Simulation summary

LaRh(010)/K2SiF6(111) junction / r²SCAN+rVV10 (remark: this method failed a lab check: work of separation) / interface separation energy 0.31 J/m^2
NaInSe2(10-14)/trigonal Si3N4(10-10) junction / r²SCAN+rVV10 / interface separation energy 1.23 J/m^2 / d_min (film–substrate) 2.11 Å / interface dipole -0.627 eV
P63/mmc Ti3Al(0001) on Fm-3m PrH2(111) / r²SCAN+rVV10 / interface separation energy 2.17 J/m^2 / d_min (film–substrate) 1.98 Å / contact potential difference Φ(Ti3Al) − Φ(PrH2) 1.38 eV
P-6m2 MoP(10-10) on Fm-3m MgS(100) / r²SCAN+rVV10 (remark: this method failed a lab check: work of separation) / interface separation energy 0.48 J/m^2
WC(10-10)/BeSe(110) junction / r²SCAN+rVV10 (remark: this method failed a lab check: work of separation) / interface separation energy 1.14 J/m^2
LaB6(111)/Pt2Si(100) junction / r²SCAN+rVV10 / interface separation energy 2.21 J/m^2 / d_min (film–substrate) 2.02 Å / contact potential difference Φ(LaB6) − Φ(Pt2Si) -1.43 eV
Ca4Bi2O(001)/BeSe(110) junction / r²SCAN+rVV10 / interface separation energy 0.285 J/m^2 / d_min (film–substrate) 2.85 Å / interface dipole -0.202 eV
P63/mmc Be(10-11) on I-42d ZnCN2(110) / r²SCAN+rVV10 (remark: this method failed a lab check: work of separation) / interface separation energy 0.876 J/m^2
Th2N2Te(102)/SrTiO3(100) junction / r²SCAN+rVV10 / interface separation energy 1.92 J/m^2 / d_min (film–substrate) 1.88 Å / interface dipole -0.937 eV
TiRu(100)/CuS2(100) junction / r²SCAN+rVV10 / interface separation energy 4.80 J/m^2 / d_min (film–substrate) 2.32 Å / contact potential difference Φ(TiRu) − Φ(CuS2) -1.47 eV
Pd(001)/Ta2O5(110) stack / r²SCAN+rVV10 (remark: this method failed a lab check: a work of adhesion's change between two substrates) / work of interfacial separation per unit area 1.25 J/m^2 / Wad (capped at 2γ_metal) 1.25 J/m^2 / contact angle 114 degrees
F-43m GaSb(110) on F-43m BAs(110) / r²SCAN+rVV10 / interface separation energy 1.28 J/m^2 / d_min (film–substrate) 2.14 Å / interface dipole -0.86 eV
tetragonal HfO2(101)/Bi2Se3(0001) junction / r²SCAN+rVV10 / interface separation energy 0.318 J/m^2 / d_min (film–substrate) 2.95 Å / interface dipole 0.0585 eV
Si2CN4(100)/Ca3SnO(110) junction / r²SCAN+rVV10 / interface separation energy 1.39 J/m^2 / d_min (film–substrate) 2.43 Å / interface dipole 1.98 eV
HfSiO4(100)/Ho2O2Se(0001) junction / r²SCAN+rVV10 / interface separation energy 0.59 J/m^2 / d_min (film–substrate) 2.37 Å / interface dipole -0.22 eV
CuTe(001)/PdHg(101) junction / r²SCAN+rVV10 / interface separation energy 0.66 J/m^2 / d_min (film–substrate) 2.81 Å / contact potential difference Φ(CuTe) − Φ(PdHg) -0.28 eV
tetragonal ZrO2(001)/c-BN(100) junction, fit 2 / r²SCAN+rVV10 / interface separation energy 4.73 J/m^2 / d_min (film–substrate) 1.57 Å / interface dipole -3.49 eV
PbTe(100)/Si2CN4(100) junction / r²SCAN+rVV10 / interface separation energy 0.651 J/m^2 / d_min (film–substrate) 2.38 Å / interface dipole -0.508 eV
Fm-3m Ca(111) on P63/mmc InSe(0001) / r²SCAN+rVV10 (remark: this method failed a lab check: work of separation) / interface separation energy 1.92 J/m^2
Nb3Au(100)/YSe(100) junction / r²SCAN+rVV10 / interface separation energy 2.03 J/m^2 / d_min (film–substrate) 2.76 Å / contact potential difference Φ(Nb3Au) − Φ(YSe) 1.85 eV
Pm-3m ThRh3(100) on P42/ncm AuBr(001) / r²SCAN+rVV10 (remark: this method failed a lab check: work of separation) / interface separation energy 1.13 J/m^2
hexagonal La(0001)/BaMg2Sb2(0001) junction / r²SCAN+rVV10 (remark: this method failed a lab check: work of separation) / interface separation energy 1.46 J/m^2
P63/mmc Sm(0001) on Pm-3m PrHg(111) / r²SCAN+rVV10 / interface separation energy 1.93 J/m^2 / d_min (film–substrate) 2.98 Å / contact potential difference Φ(Sm) − Φ(PrHg) -0.28 eV
PdCoO2(01-12)/Cu(110) junction, fit 3 / r²SCAN+rVV10 / interface separation energy 2.11 J/m^2 / d_min (film–substrate) 1.98 Å / contact potential difference Φ(PdCoO2) − Φ(Cu) 0.461 eV
AlInP2(100) [zincblende (110)]/K3As(10-10) junction, fit 2 / r²SCAN+rVV10 / interface separation energy 0.702 J/m^2 / d_min (film–substrate) 2.45 Å / interface dipole 2.15 eV
Co2FeAl(100)/SnF4(001) junction / r²SCAN+rVV10 (remark: this method failed a lab check: work of separation) / interface separation energy 1.40 J/m^2
TaB(001)/Sn(101) junction / r²SCAN+rVV10 / interface separation energy 2.61 J/m^2 / d_min (film–substrate) 2.28 Å / contact potential difference Φ(TaB) − Φ(Sn) -0.41 eV
Pmn21 AgCu2PS4(010) on P-4m2 CdZnTe2(100) [zincblende (110)] / r²SCAN+rVV10 / interface separation energy 0.43 J/m^2 / d_min (film–substrate) 2.62 Å / interface dipole 0.17 eV
In4Sn3O12(001)/BaMg2Sb2(0001) junction / r²SCAN+rVV10 / interface separation energy 2.04 J/m^2 / d_min (film–substrate) 1.90 Å / interface dipole 1.52 eV
BaMoO4(001)/Si(110) junction, fit 2 / r²SCAN+rVV10 / interface separation energy 0.937 J/m^2 / d_min (film–substrate) 1.68 Å / interface dipole -2.04 eV
Ba2ZnBi2(110)/MgB7(011) junction / r²SCAN+rVV10 / interface separation energy 1.37 J/m^2 / d_min (film–substrate) 2.47 Å / interface dipole -2.67 eV
LaSb(100)/TaB(010) junction / r²SCAN+rVV10 / interface separation energy 3.40 J/m^2 / d_min (film–substrate) 2.79 Å / contact potential difference Φ(LaSb) − Φ(TaB) -0.603 eV